Computed values

Q: What does r²SCAN+D3(BJ) give for a 2D sheet of SnGeBi<sub>4</sub>Se<sub>8</sub> (+2% biaxial strain in its plane)?
A: The mean distance to the nearest neighbour is 2.831 Å, the height between the outermost atoms is 10.63 Å, the shortest distance from Bi to its first shell of neighbours is 2.849 Å and the longest distance from Bi to its first shell of neighbours is 3.095 Å.

Q: What does r2SCAN give for CdSbP [I2<sub>1</sub>2<sub>1</sub>2<sub>1</sub>] (on the lattice of CdAsP)?
A: The mean distance to the nearest neighbour is 2.523 Å and the mean distance from the Sb site to its 2 nearest neighbours is 2.515 Å.

Task: estimate the r2SCAN result for stannite ZnCu<sub>2</sub>SiTe<sub>4</sub> [I-42m] (+1.5% uniaxial strain along [110], other dimensions held).
Answer: mean distance to the nearest neighbour 2.581 Å, shortest distance from Zn to its first shell of neighbours 2.681 Å and longest distance from Zn to its first shell of neighbours 2.698 Å

Task: estimate the PBEsol result for CrRhAs [P-62m] (spins up-up-down).
Answer: mean distance to the nearest neighbour 2.488 Å

Task: estimate the r²SCAN+rVV10 result for a sheet of CrAlSe3 [P21/m] (1 layer).
Answer: mean distance to the nearest neighbour 2.400 Å, height between the outermost atoms 7.237 Å, lattice constant a 3.726 Å and lattice constant b 6.246 Å

Q: What does r2SCAN give for a (11-20) slab of HgCdS<sub>2</sub> [R3m] (6.2 Å film)?
A: The mean distance to the nearest neighbour is 2.487 Å, the distance between the film's outermost nuclei is 4.500 Å and the shortest distance between two atoms is 2.452 Å.

Q: What does r2SCAN give for NiRu<sub>2</sub>Y<sub>3</sub> [P4/mmm] (+2% biaxial strain in the (110) plane, other dimensions held)?
A: The mean distance to the nearest neighbour is 2.930 Å, the shortest distance from Y to its first shell of neighbours is 2.909 Å and the longest distance from Y to its first shell of neighbours is 3.024 Å.

Q: What does HSE06 give for a (100) slab of YBa<sub>2</sub>O<sub>3</sub>F [P4/nmm] (10.8 Å film)?
A: The mean distance to the nearest neighbour is 2.334 Å, the distance between the film's outermost nuclei is 8.837 Å and the shortest distance between two atoms is 2.104 Å.

Task: estimate the r2SCAN result for the (11-20) surface of Ag2Cu7 [P-31m] (6.8 Å film).
Answer: mean distance to the nearest neighbour 2.476 Å, distance between the film's outermost nuclei 5.538 Å and shortest distance between two atoms 2.414 Å

Task: estimate the r2SCAN result for Ga2BN2P [Imm2] (+2% uniaxial strain along [001], other dimensions held).
Answer: mean distance to the nearest neighbour 1.800 Å, shortest distance from P to its first shell of neighbours 2.002 Å and longest distance from P to its first shell of neighbours 2.002 Å

Q: What does PBEsol give for Pb<sub>3</sub>Ge<sub>2</sub>SeTe<sub>4</sub> [R3m] (on the lattice of Pb3Sn2SeTe4)?
A: The mean distance to the nearest neighbour is 3.048 Å and the mean distance from the Ge site to its 6 nearest neighbours is 3.067 Å.

Task: estimate the r2SCAN result for a (10-10) slab of C14 Laves phase Tc<sub>2</sub>Sc [P6<sub>3</sub>/mmc] (13.5 Å film).
Answer: mean distance to the nearest neighbour 2.650 Å, distance between the film's outermost nuclei 11.90 Å and shortest distance between two atoms 2.371 Å